Computed values

Formula	Symmetry	Functional	Result
lithium scandium neptunium sulfide Li₄ScNp₃S₈	R3̄m	r²SCAN	3d orbital population per Sc atom (occupied states) 1.6; 6d orbital population per Np atom (occupied states) 2.0; 5f orbital population per Np atom (occupied states) 4.2; centre of gravity of the occupied Np 5f states with respect to the Fermi energy -0.98 eV; 3p orbital population per S atom (occupied states) 4.8; centre of gravity of the occupied S 3p states with respect to the Fermi energy -3.74 eV
TaNbO5	P21/c	r²SCAN	5d orbital population per Ta atom (occupied states) 2.4; barycentre of the filled part of the Ta 5d band referenced to the valence band edge Ev -3.03 eV; 4d orbital population per Nb atom (occupied states) 2.4; barycentre of the filled part of the Nb 4d band referenced to the valence band edge Ev -3.56 eV; 2p orbital population per O atom (occupied states) 4.8; barycentre of the filled part of the O 2p band referenced to the valence band edge Ev -2.08 eV